When FeWGe (F-43m, No. 216) is calculated with DFT-r2SCAN, the modulus of rigidity is 119 GPa, the E-modulus is 305 GPa, the Poisson's ratio ν is 0.28, the crystallographic density D_x is 11.9 g/cm^3, the bulk modulus is 235 GPa and the universal elastic anisotropy (A_U) is 0.00.

We ran DFT-r2SCAN on NiCr3B2 (Fmm2, No. 42) and found that its modulus of rigidity is 166 GPa, its E-modulus is 404 GPa, its Poisson's ratio ν is 0.22, its crystallographic density D_x is 7.07 g/cm^3, its bulk modulus is 240 GPa and its universal elastic anisotropy (A_U) is 0.13.